First-principles data

1. AcCuTeO6 (P312): r²SCAN+rVV10 cell volume 124.0 Å³, number of atoms in the cell 9
2. Ag4Cu4Bi3Sb (P-43m): MACE-MPA-0 (machine-learned potential) cell volume V (12 atoms) 256.0 Å³
3. Sc2MoO6 (I-42m): DFT (r2SCAN) volume of the conventional unit cell 218.1 Å³, number of formula units Z 2, volume per atom 12.12 Å³
4. HfMoAl (Cmcm): DFT (r2SCAN) unit cell volume 421.0 Å³, number of formula units Z 8